Calculated properties

We ran AM05 on FeSi₅ (space group I4/mcm) (biaxial ε_∥ = -1%, (001) plane) and found that its theoretical electronic band gap is 0.00 eV.
We ran r²SCAN+D4 on LiAgSe (space group P4/mmm) and found that its theoretical electronic band gap is 0.60 eV.